Simulation summary

compound & symmetry & theory & result \\
\hline
Mg4IrPtSn2 & P-6m2, no. 187 & r2SCAN & modulus of rigidity (G) 49.3 GPa; modulus of elasticity in tension 127 GPa; transverse contraction ratio 0.29; theoretical density 7.75 g/cm³; incompressibility K 95.6 GPa; universal elastic anisotropy (A_U) 0.61 \\
Li2AgGe & R-3m, no. 166 & r2SCAN & ε_2 at 3 eV excluding the intraband (Drude) term 9.0; ε_2 at 5 eV excluding the intraband (Drude) term 7.2 \\